Calculated properties

According to r2SCAN+rVV10, Cl6PbRb2 in #225 has a 50 K vibrational entropy of 83.7 J/(mol K), a 100 K vibrational entropy of 181.8 J/(mol K), a 200 K vibrational entropy of 313.2 J/(mol K), a 298 K vibrational entropy of 397.8 J/(mol K), a 600 K vibrational entropy of 550.8 J/(mol K) and a 1000 K vibrational entropy of 665.1 J/(mol K).
At the DFT-r2SCAN level, Sc3Se2 in R-3m shows an E_hull of 43 meV per atom, a cohesive energy of the solid of 4.85 eV/atom, an electronic density of states at the Fermi level N(E_F) of 0.50 per eV per atom, a γ_band of 5.90 mJ/(mol K²) and a theoretical density of 4.45 g/cm^3.
According to PBEsol+DMFT, AlPdTe4 in #12 (-1.6% biaxial strain in the (001) plane) has an electronic specific-heat coefficient γ of 5.934 mJ/(mol K²).
According to r2SCAN+rVV10, harmonic, at constant volume, AsSb3Sn2Zn2 in #5 has a constant-volume heat capacity at 298 K (r2SCAN, harmonic approximation) of 191.2 J/(mol K).
According to DFT-r2SCAN, CoMn3Si in #198 has an E_hull of 42 meV per atom, a cohesive energy of the solid of 4.10 eV/atom, an electronic density of states at the Fermi level N(E_F) of 0.50 per eV per atom, a γ_band of 5.90 mJ/(mol K²) and a theoretical density of 6.76 g/cm^3.
At the DFT-r2SCAN level, Au2HfRh in #63 shows an E_hull of 27 meV per atom, a cohesive energy of the solid of 5.27 eV/atom, an electronic density of states at the Fermi level N(E_F) of 0.42 per eV per atom, a γ_band of 3.92 mJ/(mol K²), a theoretical density of 16.64 g/cm^3 and a formation energy E_f calculated with spin–orbit coupling (SOC) of -0.634 eV/atom.
According to DFT-r2SCAN, CGaHf2 in #160 has an E_hull of 58 meV per atom, a cohesive energy of the solid of 6.60 eV/atom, an electronic density of states at the Fermi level N(E_F) of 0.22 per eV per atom, a γ_band of 2.04 mJ/(mol K²), a theoretical density of 11.2 g/cm^3 and a formation energy E_f calculated with spin–orbit coupling (SOC) of -0.810 eV/atom.
According to DFT-r2SCAN, CaF2 in Pnma has a 50 K vibrational entropy of 3.3 J/(mol K), a 100 K vibrational entropy of 15.9 J/(mol K), a 200 K vibrational entropy of 46.2 J/(mol K), a 298 K vibrational entropy of 70.8 J/(mol K), a 600 K vibrational entropy of 119.4 J/(mol K) and a 1000 K vibrational entropy of 156.6 J/(mol K). As measured, CaF2 (Fm-3m) has a standard entropy of 68.5 J/(mol K) (298 K).